When indium monochloride (space group Cmcm) is calculated with r2SCAN+rVV10, the calculated E$_g$ is 1.12 eV.

When Bi$_2$ZnTe$_4$ (space group C2) is calculated with hybrid DFT (HSE06), the calculated E$_g$ is 0.31 eV.

When IrPS (space group Pmn2$_1$) is calculated with hybrid DFT (HSE06), the calculated E$_g$ is 2.09 eV.

We ran hybrid DFT (HSE06) on zinc tungsten oxide (space group P2/c) and found that its calculated E$_g$ is 4.41 eV.

When an atomically thin sheet of Sb$_2$Se$_2$Te (parallel-stacked bilayer, Se on top of Te) is calculated with hybrid DFT (HSE06), the calculated E$_g$ is 0.55 eV.

We ran an optimally tuned hybrid with spin-orbit coupling on CdSbO2Br (space group P21/m) and found that its calculated E$_g$ is 3.92 eV.

When TlZnF$_3$ (space group Pm$\bar{3}$m) is calculated with hybrid DFT (HSE06), the calculated E$_g$ is 5.06 eV.

When BaCu$_2$Zn$_3$ (space group P6/mmm) is calculated with DFT (r2SCAN), the calculated E$_g$ is 0.00 eV.

When SrP (space group P$\bar{6}$2m) is calculated with hybrid DFT (HSE06), the calculated E$_g$ is 1.20 eV.

When K2LiLaBi2 (space group P-4m2) is calculated with hybrid DFT (HSE06), the calculated E$_g$ is 1.47 eV.

When NaTlO$_2$ (space group R$\bar{3}$m) is calculated with DFT-PBEsol, the calculated E$_g$ is 0.64 eV.

When Ti3W2Ir3 (space group P63/mcm) is calculated with DFT-PBE, the calculated E$_g$ is 0.00 eV.

In experiments on unstrained CdTe (zinc blende, F-43m), the band gap is 1.5 eV. We ran HSE06@PBE on zinc-blende CdTe (space group F-43m) (+1% biaxial strain in the (001) plane) and found that its calculated E$_g$ is 1.37 eV.

Measurements on unstrained KF (Fm-3m) find a band gap of 10.8 eV. When KF (space group Fm-3m) (+1% biaxial strain in the (001) plane) is calculated with GW (G₀W₀@LDA), the calculated E$_g$ is 10.08 eV.

When Sb$_2$(AsO$_4$)(PO$_4$) (space group Pm) is calculated with DFT (r2SCAN), the calculated E$_g$ is 3.80 eV.

When an atomically thin sheet of TlGaGe$_2$Te$_2$ (space group R3m) (2 layers thick) is calculated with DFT (LDA), the calculated E$_g$ is 0.00 eV.

When GaGeVO$_6$ (space group C2) is calculated with DD-r2SCANH with spin-orbit coupling, the calculated E$_g$ is 7.04 eV.

We ran DFT-PBE on OsSe2 (space group P42/mnm) and found that its calculated E$_g$ is 0.00 eV.

We ran DFT (r2SCAN) on Ga4Al2O9 (space group C2/m) and found that its calculated E$_g$ is 3.64 eV.

When RbCr3O8 (space group C2/m) is calculated with hybrid DFT (HSE06), the calculated E$_g$ is 3.08 eV.

Measurements on unstrained BP (zinc blende, F-43m) find a band gap of 2.0 eV. When zinc blende boron monophosphide (space group F$\bar{4}$3m) ((001) in-plane biaxial strain of +1.5%) is calculated with PBE0, the calculated E$_g$ is 2.52 eV.

When IrTeBr (space group Pmmn) is calculated with hybrid DFT (HSE06), the calculated E$_g$ is 0.17 eV.

When CuGaSi$_2$P$_4$ (space group I$\bar{4}$2m) is calculated with hybrid DFT (HSE06), the calculated E$_g$ is 1.21 eV.

We ran HSE06@PBE on MgHg$_2$S$_3$ (space group I$\bar{4}$m2) and found that its calculated E$_g$ is 1.46 eV.

Experimentally, TlCl (CsCl structure, Pm-3m) has a band gap of 3.25 eV (4.2 K, indirect, X6+ to R6-). We ran hybrid DFT (HSE06) on TlCl (space group P63/mmc) and found that its calculated E$_g$ is 3.12 eV.

When YBiTe$_3$ (space group R3m) is calculated with DFT-PBE, the calculated E$_g$ is 1.12 eV.

We ran hybrid DFT (HSE06) on CO2 (space group P6222) (at 3 GPa) and found that its calculated E$_g$ is 8.67 eV.

When MgGaCl$_3$ (space group Pm$\bar{3}$m) is calculated with hybrid DFT (HSE06), the calculated E$_g$ is 4.92 eV.

We ran DFT (LDA) on Sn$_3$Bi$_2$ (space group Pn$\bar{3}$m) (external pressure of 0.5 GPa) and found that its calculated E$_g$ is 0.00 eV.

We ran DFT (r2SCAN) on LaRhIn2 (space group Cmcm) and found that its calculated E$_g$ is 0.00 eV.

We ran DFT-PBE on VNi$_3$B$_4$ (space group P6$_3$/m) and found that its calculated E$_g$ is 0.00 eV.

We ran DFT (r2SCAN) on LaCu3Cr4O12 (space group Im-3) and found that its calculated E$_g$ is 0.37 eV.